Computed values

triclinic CoCu3Cs2F10 (P-1); r²SCAN+U; site moments (Co): -2.61 μB
tetragonal MnCoCaGe2 (I-4m2), (100) face, t_film = 7.9 Å; PET-OMat-S (machine-learned potential); surface energy: 1.27 J/m²
rhombohedral TiZr4Hf3N8 (R-3m); r²SCAN; states at the Fermi level per eV per atom of its element (Hf 5d): 0.34; states at the Fermi level per eV per atom of its element (Zr 4d): 0.57; states at the Fermi level per eV per atom of its element (Ti 3d): 1.15; states at the Fermi level per eV per atom of its element (N 2p): 0.11
orthorhombic lutetium monosilicide (Cmcm); r²SCAN; bulk modulus: 102 GPa
orthorhombic Nb2PS10 (P21212); r²SCAN+rVV10 shifted to the HSE06 gap; theoretical onset above band gap: 0.37 eV; onset of direct absorption at 10 per μm: 3.34 eV; direct absorption at 589 nm: 0.00 per μm; efficiency of an ideal solar cell 0.5 μm thick by direct absorption: 7.9 %
monoclinic C12H10Cl2HgN4O2 (P2/c); r²SCAN+rVV10; energy above hull: 258 meV/atom; cohesive energy: 4.85 eV/atom; density: 2.47 g/cm³; formation energy with spin-orbit coupling: -0.198 eV/atom
monoclinic lithium lead iodide (P21/m); r²SCAN+rVV10; field gradient Vzz (Li): 0.027 ×10²¹ V/m²; field gradient's asymmetry (Li): 0.84; quadrupole coupling size (Li): 0.026 MHz; highest NQR line (Li): 0.014 MHz; field gradient Vzz (Pb): 2.83 ×10²¹ V/m²; field gradient's asymmetry (Pb): 0.76
NbCo4In (F-43m); r²SCAN; unscreened plasma energy of free electrons: 2.38 eV; lowest plasmon: 15.15 eV; plasmonic quality −ε1/ε2 at 633 nm: 0.06; sunlight absorbed by an opaque piece: 38 %; daylight through a 10 nm film: 21 %; mean interband ε2 from 800 to 2500 nm: 61
orthorhombic Ba3ScCO3F7 (Cmcm), vacant O site, at (0.1, 0.59, 0.25), Wyckoff 8g, synthesis conditions most conducive to this defect; r²SCAN with HSE06 band edges (remark: further charges may be stable); formation energy with Fermi level in mid gap: 2.17 eV
hexagonal InCuTi (P63/mmc); HSE06; volume: 16.7 Å³ per atom
face-centered cubic Pt(111)/monoclinic MoTe2(001); r²SCAN+rVV10; work of separation: 1.48 J/m²; shortest distance across: 2.63 Å; contact potential: 0.971 eV
BiInWO6 (Pca21); HSE06; theoretical band gap: 3.19 eV
MnFe3Co4 (P4/mmm); r²SCAN; volume: 11.5 Å³ per atom
tetragonal PdRuZr4 (P4/mmm); r²SCAN; nearest neighbours (Zr–Ru): 2.83 Å; nearest neighbours (Zr–Pd): 2.89 Å
amorphous Si0.58Ca0.34Al0.08O0.95N0.45; r²SCAN (remark: a learned potential made the glass); static dielectric constant: 9.379
SrCaGe (P-62m); r²SCAN; nearest neighbours (Ca–Ge): 3.05 Å; nearest neighbours (Sr–Ge): 3.39 Å
RuPt2 (C2/m); PBEsol; volume: 14.4 Å³ per atom
CaMnP4O12 (C2/c); HSE06; electronic permittivity: 2.44; refractive index: 1.56; birefringence: 0.024; reflectance below the gap: 0.048; electronic polarisability: 18.7 Å³ per formula unit
orthorhombic BeSiAsP (I212121); HSE06 + SOC; undoped Seebeck coefficient with scattering by density of states (900 K): -503 μV/K
triclinic FeKHBP2O9 (P-1); r²SCAN+U; electron density of states mass: 35 m_e; effective density of conduction states at 300 K: 5.2e+21 per cm³; distance to the next conduction band of its spin: 0.00 eV; hole mass: 12 m_e; hole density of states mass: 10 m_e; effective density of valence states at 300 K: 8.2e+20 per cm³
monoclinic ordered Ba0.2Sr0.8O (C2/m); LDA (remark: doubtful); mean electron effective mass: 0.51 electron masses
amorphous Ge40Si23S37 (at.%); r²SCAN+rVV10 (remark: a learned potential made the glass; its conductivities tend to be high); Cahill-Pohl minimum thermal conductivity at 300 K: 0.58 W/(m K); Cahill-Pohl minimum thermal conductivity at high temperature: 0.62 W/(m K); longitudinal speed of sound: 4.22 km/s; transverse speed of sound: 2.49 km/s
monoclinic HfNa2Cl2Br4 (C2/m), same cell size and shape as In2HfCl2Br4; HSE06; theoretical smallest direct gap: 4.426 eV
orthorhombic CuNd2CsSe4 (Cmcm), (130) face; r²SCAN (remark: may be polar); surface energy: 0.67 J/m²